DFT results

compound	space group	system	method	remark	result
trigonal CuTiB	P-3m1	+1.5% (0001) biaxial strain	DFT-LDA	doubtful: the average over energy may be far from the value at the Fermi level itself, and can even change the other way	density of states within about 0.2 eV of the Fermi energy 0.446 states/eV per atom
LiTaN2	C2/c	-	r2SCAN meta-GGA	-	Bader partial charge averaged over Li sites 0.89 e; Bader partial charge averaged over Ta sites 2.63 e; Bader partial charge averaged over N sites -1.76 e
cubic Rh<sub>3</sub>UB	Pm-3m	-	r2SCAN meta-GGA	-	boron 2p occupation number per atom 2.3; boron 2p band centre (filled states only, Fermi level at zero) -4.80 eV
CsAuCl2	P63/mmc	-	r2SCAN+rVV10	-	E<sub>f</sub> -1.24 eV atom⁻¹